Calculated properties

Formula & Symmetry & Case & Functional & Result \\
\hline
intermetallic Nb$_2$Co$_2$Al & C2/m & - & PBEsol+DMFT & electronic heat capacity coefficient γ 15.050 mJ/(mol K²) \\
cesium nickel cobalt fluoride Cs$_2$Ni$_3$CoF$_{12}$ & C2/m & - & r2SCAN+U & states at Fermi level 0.02 per eV per atom; unenhanced Sommerfeld coefficient 1.1 mJ/(mol K²); density 4.54 g/cm³ \\
intermetallic Fe$_6$AlCd & Pm$\bar{3}$ & 1 + 1 superlattice & PBEsol+DMFT & electronic heat capacity coefficient γ 266.40 mJ/(mol K²) \\
NiPt2Cu & I4/mmm & - & r²SCAN & energy above hull 2 meV/atom; cohesive energy 5.13 eV/atom; states at Fermi level 0.61 per eV per atom; unenhanced Sommerfeld coefficient 5.80 mJ/(mol K²); density 15.99 g/cm³; formation energy with spin-orbit coupling -0.143 eV/atom \\